Crystal & Space group & Functional & Remark & Result & measured \\
\hline
NbS2 (niobium(IV) sulfide) & R3m & SG4 & doubtful: it includes the strain energy of another functional's geometry & enthalpy of formation -1.08 eV/atom & NbS2 (phase not stated): formation enthalpy = -356 kJ/mol (298.15 K) \\
DyPrRb2Te4 & P2/m & r²SCAN+rVV10 & - & shortest Dy–Te bond length 3.11 angstrom; shortest Pr–Te bond length 3.19 angstrom; shortest Rb–Te bond length 3.58 angstrom & - \\